Calculated properties

compound, symmetry, functional, result
Mg3SnSTe2Se, "Cm, monoclinic", GGA-PBEsol, volume of the conventional unit cell (Z = 2) 382.3 Å³
GdPtAl, "Pnma, orthorhombic", r²SCAN, volume of the conventional unit cell 239.6 Å³; number of atoms in the cell 12
SnGeSb2Te5, "Cm, monoclinic", DFT-LDA, volume of the conventional unit cell (Z = 2) 555.4 Å³
CaSnS2, "I41/amd, tetragonal", vdW-DF3-opt2, volume of the conventional unit cell (16 atoms) 378.7 Å³
Fe2Co3NiO8, R-3m, PET-OMat-S (machine-learned potential), "volume of the conventional unit cell (hexagonal axes, Z = 3) 419.5 Å³; volume per atom 9.988 Å³"
chalcopyrite lithium indium telluride, "I-42d, tetragonal", GGA-PBE, volume of the conventional unit cell (Z = 4) 545.3 Å³; volume per atom 34.08 Å³
ThSi2-type barium digermanide, -, vdW-DF2, volume of the conventional unit cell 382.9 Å³; number of formula units Z 4
KRbMg3GeP4, P2, DFT-LDA, volume of the conventional unit cell 238.8 Å³; number of formula units Z 1; volume per atom 23.88 Å³
BeMg3S4, "I-42m, tetragonal", GGA-PBEsol, volume of the conventional unit cell 322.4 Å³; number of atoms in the cell 16
SnTe2, P-3m1, r²SCAN, volume of the conventional unit cell 103.1 Å³; number of atoms in the cell 3
K2AgYBr6, "P21/c, monoclinic", r2SCAN+rVV10, volume of the conventional unit cell 622.8 Å³; number of formula units Z 2
D022 niobium trialuminide, "I4/mmm, tetragonal", MACE-MPA-0 (machine-learned potential), volume of the conventional unit cell 123.8 Å³; number of formula units Z 2; volume per atom 15.47 Å³